Computed values

* germanium dioxide (GeO2) (P1, #1): rigid-ion Morse (force field) unit cell volume 268.5 Å³, number of formula units Z 4
* PdIn2 (I4/mcm, #140): BLYP unit cell volume 281.4 Å³, number of atoms in the cell 12
* Hf3TiN2 (Amm2): PBEsol unit cell volume 171.4 Å³, number of formula units Z 2
* AgAu5TaNbS8 (P-4m2, #115): PBEsol unit cell volume (Z = 1) 404.2 Å³
* FeCoPtAu5 (Pmm2): HISS unit cell volume (Z = 1) 131.7 Å³, volume per atom 16.46 Å³
* Pt8Pd3Au (C2/m): EAM (force field) unit cell volume 361.8 Å³, number of formula units Z 2
* NbGaSi (Cmcm, #63): r²SCAN unit cell volume 184.9 Å³, number of formula units Z 4
* MgMnMo2O8 (P2): r²SCAN unit cell volume (Z = 1) 132.4 Å³
* CaLaAlO4 (I4mm, #107): HSEsol unit cell volume 164.5 Å³, number of formula units Z 2, volume per atom 11.75 Å³
* Sn2Te2S (C2/m, #12): rVV10 unit cell volume 299.2 Å³, number of formula units Z 2
* RhHg2 (P4/mmm): r²SCAN unit cell volume 63.72 Å³, number of atoms in the cell 3
* InAl2AsSb2 (I-4m2, #119): PW91 unit cell volume 353.2 Å³, number of formula units Z 2, volume per atom 29.43 Å³
* GeSi7 (Pm, #6): PBEsol unit cell volume (8 atoms) 162.6 Å³
* Ta7Rh24Pt9 (P-6m2, #187): r²SCAN unit cell volume (40 atoms) 583.6 Å³
* Ti3Ni3SiGe2 (P-62m, #189): r²SCAN unit cell volume (9 atoms) 120.8 Å³, volume per atom 13.42 Å³
* BaBiO2Cl (Cmcm, #63): r2SCAN+rVV10 unit cell volume 430.2 Å³, number of formula units Z 4, volume per atom 21.51 Å³
* CsO3Cl (R3m): SevenNet-0 (machine-learned potential) unit cell volume (hexagonal axes, 15 atoms) 320.5 Å³
* TiAu4 (I4/m): AM05 unit cell volume (10 atoms) 165.3 Å³
* KBa4O5 (Immm): PBEsol unit cell volume (20 atoms) 404.6 Å³
* NaFe2BiO6 (R3): PBEsol unit cell volume (hexagonal axes) 312.5 Å³, number of atoms in the cell 30
* Hf2SnS4Se2 (Cm): PET-OMAD-S+D3(BJ) (machine-learned potential) unit cell volume 387.4 Å³, number of formula units Z 2
* InGa2Al2As5 (I-4m2, #119): r²SCAN unit cell volume (20 atoms) 477.6 Å³
* Sc3GeSe2 (Fddd, #70): r2SCAN+rVV10 unit cell volume (96 atoms) 1965 Å³, volume per atom 20.47 Å³
* TiNiAl2 (P3m1): PBEsol unit cell volume 57.18 Å³, number of atoms in the cell 4
* Ba4SbCl5 (Immm, #71): PBEsol unit cell volume (Z = 2) 731.0 Å³
* Y3Ni4B4N3 (I4/mmm): r²SCAN unit cell volume 307.2 Å³, number of formula units Z 2
* TaGe (P2_13, #198): PBEsol unit cell volume (Z = 4) 131.4 Å³
* Sc2TeS (P6_3/mmc, #194): PBEsol unit cell volume 161.6 Å³, number of formula units Z 2
* MoRu4Al3 (P4/mmm, #123): r2SCAN+rVV10 unit cell volume (Z = 1) 108.4 Å³
* nickel (Ni): PBE unit cell volume 43.48 Å³, number of atoms in the cell 4
* CaLa2Zn (Immm): PET-OMat-S (machine-learned potential) unit cell volume 256.8 Å³, number of atoms in the cell 8
* β-uranium sesquinitride: r²SCAN unit cell volume 68.60 Å³, number of atoms in the cell 5